DFT results

L12 Ga3Sc by DFT-r2SCAN → electron-phonon resistivity at 300 K 13.0 uOhm cm
ScBa2O3F (space group P4/nmm, No. 129), -1.6% [001] uniaxial strain by DFT-PBEsol → strain-induced change in total energy 1.423 meV atom⁻¹, uniaxial normal stress (compression negative) -1.778 GPa
dititanium nitride (space group R-3m, No. 166) by DFT-r2SCAN → plasma frequency ωp 3.29 eV, RMS Fermi velocity 3.60 ×10⁵ m/s, figure of merit ρ0λ 17.1 ×10⁻¹⁶ Ω m², minimum plasma frequency 2.08 eV, largest principal plasma frequency 3.76 eV, product of bulk resistivity and mean free path (ρ0λ) along the optimal axis 13.2 ×10⁻¹⁶ Ω m²
Mo3V (space group Immm, No. 71) by DFT-r2SCAN → enthalpy of formation -0.10 eV per atom
CdSn3S4 (space group Pm-3m, No. 221) by DFT-PBEsol → enthalpy of formation -0.46 eV per atom
BiY3P2 (space group P-3m1, No. 164) by r2SCAN+rVV10 → EFG Vzz (Bi) -14.3 ×10²¹ V/m², Bi-site field-gradient asymmetry parameter 0.00, absolute value of the nuclear quadrupole coupling constant of bismuth 146 MHz, highest nuclear quadrupole resonance frequency of bismuth 24.3 MHz, EFG Vzz (P) -0.39 ×10²¹ V/m², P-site field-gradient asymmetry parameter 0.00
Sn4TlS8 (space group C2/m, No. 12) by r2SCAN+rVV10 → computed E_gap 0.00 eV
Mn8Zr3Hf (space group R3m, No. 160) by DFT-r2SCAN → density of states at the Fermi level with spin-orbit coupling 0.71 per eV per atom, E_coh with spin-orbit coupling 4.19 eV per atom